DFT results

Within r²SCAN + SOC, holes in InNbO4 (space group P2/c) is found to have a thermopower S with 1e+18 carriers/cm³ at 600 K of 818 μV K⁻¹, a thermopower S with 1e+19 carriers/cm³ at 600 K of 619 μV K⁻¹, a thermopower S with 1e+20 carriers/cm³ at 600 K of 422 μV K⁻¹ and a thermopower S with 1e+21 carriers/cm³ at 600 K of 232 μV K⁻¹.
Valence-band holes in triclinic Ag1 Ca1 O9 P3 (space group P-1) was studied in HSE06 + SOC (remark: The holes are so heavy that they may hop rather than move in bands, which the calculation assumes), where its thermopower S with 1e+18 carriers/cm³ at 600 K equals 749 μV K⁻¹, its thermopower S with 1e+19 carriers/cm³ at 600 K equals 550 μV K⁻¹, its thermopower S with 1e+20 carriers/cm³ at 600 K equals 352 μV K⁻¹ and its thermopower S with 1e+21 carriers/cm³ at 600 K equals 149 μV K⁻¹.
Within HSE06 + SOC, n-type conduction in orthorhombic CaSc2O4 (calcium scandate) (space group Pnma) is found to have a thermopower S with 1e+18 carriers/cm³ at 600 K of -590 μV K⁻¹, a thermopower S with 1e+19 carriers/cm³ at 600 K of -392 μV K⁻¹, a thermopower S with 1e+20 carriers/cm³ at 600 K of -203 μV K⁻¹ and a thermopower S with 1e+21 carriers/cm³ at 600 K of -60 μV K⁻¹.
N-type conduction in orthorhombic CaTiS3 (calcium titanium sulfide) (space group Pnma) was studied in HSE06 + SOC, where its thermopower S with 1e+18 carriers/cm³ at 600 K equals -659 μV K⁻¹, its thermopower S with 1e+19 carriers/cm³ at 600 K equals -461 μV K⁻¹, its thermopower S with 1e+20 carriers/cm³ at 600 K equals -265 μV K⁻¹ and its thermopower S with 1e+21 carriers/cm³ at 600 K equals -93 μV K⁻¹.